crystal  symmetry  method  phonon free energy at 50 K [meV/atom]  phonon free energy at 100 K [meV/atom]  phonon free energy at 200 K [meV/atom]  phonon free energy at 298 K [meV/atom]  phonon free energy at 600 K [meV/atom]  phonon free energy at 1000 K [meV/atom]
inverse perovskite LiBaF₃  -  r2SCAN  45  43  30  8  -101  -304
MnTa₂Se₄  C2/m, monoclinic  r2SCAN  28  24  4  -27  -165  -409
AgMgGaTe₃  Cm, monoclinic  r²SCAN+rVV10  23  15  -12  -51  -214  -490
SrCu₃Mn₄O₁₂  Im3̄, cubic  r²SCAN+U  70  69  63  50  -27  -183